Calculated properties

[r²SCAN for the defects, against the other code's G0W0 band edges] rock-salt CaO (Fm-3m): p-type pinning energy E_pin(p) − E_VBM(G₀W₀) = 0.57 eV, n-type pinning energy below the G0W0 conduction band minimum = 0.20 eV